DFT results

PtMn$_{3}$ (P6$_{3}$/mmc, no. 194) | DFT (PBEsol) | unit cell volume 91.91 Å³ | number of atoms in the cell 8 | volume per atom 11.49 Å³
IrKS$_{2}$ (P$\bar{3}$m1, no. 164) | r2SCAN meta-GGA | unit cell volume (4 atoms) 81.59 Å³
C$_{3}$Sb$_{5}$As (R$\bar{3}$m, no. 166) | r²SCAN+rVV10 | unit cell volume (hexagonal axes, Z = 6) 1318 Å³
GaSr$_{2}$SbO$_{6}$ (P4/mmm, no. 123) | optB88-vdW | unit cell volume 127.0 Å³ | number of formula units Z 1 | volume per atom 12.70 Å³
AlGa$_{2}$As$_{3}$ (P3m1, no. 156) | PET-MAD-S 1.6 (machine-learned potential) | unit cell volume 274.5 Å³ | number of formula units Z 2 | volume per atom 22.87 Å³
AuRbS$_{2}$O$_{8}$ (P$\bar{1}$, no. 2) | HSE06 hybrid DFT | unit cell volume 187.0 Å³ | number of atoms in the cell 12
TiNbCN (R3m) | DFT (PBE) | unit cell volume (hexagonal axes) 125.9 Å³ | number of formula units Z 3
TaCd3 (Pm-3m) | DFT (PBE) | unit cell volume (4 atoms) 78.88 Å³
zinc tin trioxide (ZnSnO$_{3}$) (R32, no. 155) | DFT (PBE) | unit cell volume (hexagonal axes) 356.3 Å³ | number of formula units Z 6
W$_{3}$MoN$_{2}$ (Pmm2, no. 25) | SevenNet-0 (machine-learned potential) | unit cell volume 73.76 Å³ | number of formula units Z 1
BiMg$_{2}$SrSb (P3m1, no. 156) | r²SCAN+rVV10 | unit cell volume 154.1 Å³ | number of formula units Z 1
Hf3Zr3ReBi2 (P-62m) | r2SCAN meta-GGA | unit cell volume (Z = 1) 202.2 Å³ | volume per atom 22.47 Å³